| Compound | Space group | Functional | Remark | Ratio of bulk modulus to shear modulus | Longitudinal speed of sound [km/s] | Shear wave velocity [km/s] | Average sound velocity [km/s] | T_Debye [K] | Minimum lattice thermal conductivity [W m⁻¹ K⁻¹] |
|---|---|---|---|---|---|---|---|---|---|
| Sc10Ga3Ge3 | P-62m | r2SCAN | metallic, and in good metals electrons carry most of the heat | 1.25 | 6.23 | 3.87 | 4.27 | 464 | 1.0 |
| MgCoCrS4 | No. 74 | r2SCAN | - | 2.43 | 6.47 | 3.34 | 3.74 | 426 | 1.1 |
| BaSr2Fe2O6 | No. 139 | r2SCAN+U | - | 2.14 | 5.90 | 3.17 | 3.53 | 431 | 1.1 |
| Sn4TeS3 | Pm | r2SCAN+rVV10 | - | 1.51 | 3.27 | 1.94 | 2.15 | 214 | 0.44 |
| Ca2MgSbN | P4/mmm | r2SCAN | - | 1.20 | 6.10 | 3.83 | 4.22 | 458 | 1.0 |
| Y2Fe6Co6P7 | P-6 | r2SCAN | metallic, and in good metals electrons carry most of the heat | 1.52 | 6.63 | 3.93 | 4.35 | 566 | 1.5 |
| ScNb3(PO4)6 | R3 | r2SCAN | - | 1.62 | 6.32 | 3.68 | 4.08 | 499 | 1.3 |
| rutile CrO2 | No. 136 | r2SCAN+U | - | 2.06 | 9.05 | 4.91 | 5.48 | 771 | 2.3 |
| LiGaGe | P63mc | r2SCAN | - | 1.27 | 5.07 | 3.15 | 3.47 | 401 | 0.95 |
| MgPd6Au | P4/mmm | r2SCAN | metallic, and in good metals electrons carry most of the heat | 3.49 | 4.38 | 1.99 | 2.25 | 269 | 0.75 |
| PrZnGa | No. 194 | r2SCAN | metallic, and in good metals electrons carry most of the heat | 1.34 | 4.56 | 2.79 | 3.08 | 325 | 0.71 |
| Sr2Rh2Cu3 | C2/m | r2SCAN | metallic, and in good metals electrons carry most of the heat | 2.67 | 4.06 | 2.03 | 2.28 | 250 | 0.62 |
| BaZnAsO | No. 164 | r2SCAN | - | 2.30 | 4.28 | 2.25 | 2.51 | 268 | 0.62 |
| TaNbVRu | No. 99 | r2SCAN | metallic, and in good metals electrons carry most of the heat | 2.37 | 5.65 | 2.94 | 3.28 | 391 | 1.0 |
| Fe4Ni3Si | No. 71 | r2SCAN | metallic, and in good metals electrons carry most of the heat | 2.67 | 5.99 | 2.99 | 3.35 | 444 | 1.3 |
| TiV5 | No. 2 | r2SCAN | metallic, and in good metals electrons carry most of the heat | 2.54 | 6.03 | 3.06 | 3.43 | 424 | 1.2 |